First-principles data

Formula, Symmetry, Functional, Result
Y2Ni2I, R-3m, r2SCAN+rVV10, "volume of the unit cell (hexagonal axes, Z = 3) 345.0 Å³"
In2Al3As3P2, R3m, r2SCAN, "volume of the unit cell (hexagonal axes, 30 atoms) 719.6 Å³"
Ir₂CaP₂, #139, r2SCAN, volume of the unit cell (Z = 2) 156.4 Å³; volume per atom 15.64 Å³
C54 TiSi₂, #70, r2SCAN, volume of the unit cell (24 atoms) 335.2 Å³
AgTi₆Se₈, #148, SevenNet-l3i5 (machine-learned potential), "volume of the unit cell (hexagonal axes, Z = 3) 1035 Å³"
RbAlS2, C2/c, r2SCAN+rVV10, volume of the unit cell (Z = 4) 440.8 Å³
Ag₅Ba₆, #71, r2SCAN, volume of the unit cell (Z = 2) 814.0 Å³
spinel Fe₂ZnO₄, -, LAK, volume of the unit cell (56 atoms) 616.6 Å³
TiNbO₄, #31, PBEsol, volume of the unit cell (Z = 2) 132.1 Å³
PtSi, Pm-3m, revTPSS, volume of the unit cell 28.17 Å³; number of formula units Z 1
CdMgSi₂P₄, #82, PET-OMat-S+D3(BJ) (machine-learned potential), volume of the unit cell (16 atoms) 330.3 Å³; volume per atom 20.64 Å³
Rh₃TiH, #221, r2SCAN, volume of the unit cell (5 atoms) 58.10 Å³
Sc₃Bi₅O₁₂, #217, r2SCAN, volume of the unit cell (Z = 4) 1212 Å³
FeCo2Si2, Pmma, PBEsol, volume of the unit cell 113.8 Å³; number of formula units Z 2
Ni₈Zn₃CdO₁₆, #115, PBE+U, volume of the unit cell 297.4 Å³; number of atoms in the cell 28; volume per atom 10.62 Å³
HfCoNiCu, Pmmm, r2SCAN, volume of the unit cell 51.24 Å³; number of formula units Z 1